DFT results

ThPtBe (P213)
functional: DFT-r2SCAN
ρ: 12.15 g/cc
energy above the convex hull of competing phases: 149 meV per atom
E$_{coh}$ per atom: 5.91 eV/atom
density of states at the Fermi level: 0.27 per eV per atom

TaW4GeSi9 (I4mm)
functional: PW91
calculated band-gap energy: 0.00 eV